Simulation summary

At the DFT (r2SCAN) level, La5Pt2 (C2/c, monoclinic) shows a hull distance of 16 meV/atom, an E_coh per atom of 5.22 eV/atom, a D(E_F) of 1.09 per eV per atom, a γ_bare of 17.92 mJ/(mol K²), a crystallographic density D_x of 8.13 g cm⁻³ and a ΔE_f with SOC of -0.777 eV/atom.

According to DFT (r2SCAN), NiRh3Ga4 (Fmmm, orthorhombic) has a hull distance of 44 meV/atom, an E_coh per atom of 4.64 eV/atom, a D(E_F) of 0.37 per eV per atom, a γ_bare of 6.96 mJ/(mol K²) and a crystallographic density D_x of 10.14 g cm⁻³.

At the r2SCAN+U level, Ba2FeHfO6 (Fm-3m) shows a hull distance of 55 meV/atom, a D(E_F) of 0.14 per eV per atom, a γ_bare of 3.3 mJ/(mol K²), a crystallographic density D_x of 7.47 g cm⁻³ and a ΔE_f with SOC of -2.919 eV/atom.

At the DFT (r2SCAN) level, Ca3AuN (Pnma, orthorhombic) shows a hull distance of 30 meV/atom, an E_coh per atom of 3.74 eV/atom, a D(E_F) of 0.53 per eV per atom, a γ_bare of 6.25 mJ/(mol K²), a crystallographic density D_x of 4.96 g cm⁻³ and a ΔE_f with SOC of -0.864 eV/atom.

At the DFT (r2SCAN) level, YScAg2Sn2 (P3m1, trigonal) shows a hull distance of 4 meV/atom, an E_coh per atom of 3.98 eV/atom, a D(E_F) of 0.15 per eV per atom, a γ_bare of 2.10 mJ/(mol K²), a crystallographic density D_x of 7.17 g cm⁻³ and a ΔE_f with SOC of -0.580 eV/atom.

According to DFT (r2SCAN), Ti8InSb2 (C2/m, monoclinic) has a hull distance of 54 meV/atom, an E_coh per atom of 4.42 eV/atom, a D(E_F) of 0.56 per eV per atom, a γ_bare of 14.4 mJ/(mol K²), a crystallographic density D_x of 6.01 g cm⁻³ and a ΔE_f with SOC of -0.331 eV/atom.

According to DFT (r2SCAN), WPd6In (P4/mmm, tetragonal) has a hull distance of 50 meV/atom, an E_coh per atom of 4.62 eV/atom, a D(E_F) of 0.55 per eV per atom, a γ_bare of 10.40 mJ/(mol K²), a crystallographic density D_x of 12.63 g cm⁻³ and a ΔE_f with SOC of -0.245 eV/atom.

At the DFT (r2SCAN) level, YAlSn (Cmcm, orthorhombic) shows a hull distance of 53 meV/atom, an E_coh per atom of 4.22 eV/atom, a D(E_F) of 0.32 per eV per atom, a γ_bare of 2.28 mJ/(mol K²), a crystallographic density D_x of 5.50 g cm⁻³ and a ΔE_f with SOC of -0.560 eV/atom.

At the DFT (r2SCAN) level, Ca3Mn2Cu2P4 (P-3m1, trigonal) shows a hull distance of 0.0 meV/atom, an E_coh per atom of 4.09 eV/atom, a D(E_F) of 0.03 per eV per atom, a γ_bare of 0.8 mJ/(mol K²) and a crystallographic density D_x of 3.87 g cm⁻³.

According to DFT (r2SCAN), Hf3Pd2Cu2As4 (Pm, monoclinic) has a hull distance of 73 meV/atom, an E_coh per atom of 4.91 eV/atom, a D(E_F) of 0.37 per eV per atom, a γ_bare of 9.5 mJ/(mol K²), a crystallographic density D_x of 10.18 g cm⁻³ and a ΔE_f with SOC of -0.672 eV/atom.

According to DFT (r2SCAN), Gd4IrIn (F-43m, cubic) has a hull distance of 0.0 meV/atom, an E_coh per atom of 4.87 eV/atom, a D(E_F) of 0.72 per eV per atom, a γ_bare of 10.20 mJ/(mol K²), a crystallographic density D_x of 9.52 g cm⁻³ and a ΔE_f with SOC of -0.594 eV/atom.

According to DFT (r2SCAN), La4RhIr2 (C2/m, monoclinic) has a hull distance of 11 meV/atom, an E_coh per atom of 5.81 eV/atom, a D(E_F) of 0.58 per eV per atom, a γ_bare of 9.59 mJ/(mol K²), a crystallographic density D_x of 8.64 g cm⁻³ and a ΔE_f with SOC of -0.725 eV/atom.

At the DFT (r2SCAN) level, ScMg3Rh4 (R-3m, rhombohedral) shows a hull distance of 0.0 meV/atom, an E_coh per atom of 4.53 eV/atom, a D(E_F) of 0.43 per eV per atom, a γ_bare of 8.16 mJ/(mol K²) and a crystallographic density D_x of 7.25 g cm⁻³.

At the DFT (r2SCAN) level, La2IrPdZn (P4/nmm, tetragonal) shows a hull distance of 55 meV/atom, an E_coh per atom of 4.82 eV/atom, a D(E_F) of 0.46 per eV per atom, a γ_bare of 5.45 mJ/(mol K²), a crystallographic density D_x of 8.87 g cm⁻³ and a ΔE_f with SOC of -0.680 eV/atom.

According to r2SCAN+rVV10, Ba2CuAuSb2 (P-6m2, hexagonal) has a hull distance of 11 meV/atom, an E_coh per atom of 3.94 eV/atom, a D(E_F) of 0.05 per eV per atom, a γ_bare of 0.66 mJ/(mol K²), a crystallographic density D_x of 7.23 g cm⁻³ and a ΔE_f with SOC of -0.941 eV/atom.

At the DFT (r2SCAN) level, HoNi2Si2 (I4/mmm) shows a hull distance of 0.0 meV/atom, a D(E_F) of 0.60 per eV per atom, a γ_bare of 7.05 mJ/(mol K²) and a crystallographic density D_x of 7.70 g cm⁻³.